DFT results

crystal, space group, functional, lowest optical phonon at the zone centre (negative if imaginary) [cm⁻¹]
WMo3N4, P3m1, GGA-PBEsol, 49.97